Calculated properties

Within DFT-PBEsol, Ga2AlAs3 (I-4m2) (+1.5% uniaxial strain parallel to [100]) is found to have a volume of 23.2 Å³ per atom.
chalcopyrite ZnSiAs2 (I-42d) was studied in DFT-PBEsol (remark: without LO-TO splitting), where its highest zone-center phonon frequency equals 390 cm⁻¹.
PbF2 (I-42m) was studied in DFT-HSE06, where its theoretical band gap equals 5.24 eV. Measurements on PbF2 (phase not stated) find a band gap of 5.8 eV (300 K).
Within r2SCAN+rVV10, Mn5Br4Cl8 (P1) is found to have a density of 3.53 g/cm³, an energy above competing phases of 26 meV/atom and a cohesive energy of 3.36 eV/atom.